Pt8Ba2Ge in Amm2 / DFT (r2SCAN) / worst-axis resistivity scaling figure of merit ρ0 × λ: 26.5 ×10⁻¹⁶ Ω m²
Cr6NiRh5 in Immm / DFT (r2SCAN) / worst-axis resistivity scaling figure of merit ρ0 × λ: 10.3 ×10⁻¹⁶ Ω m²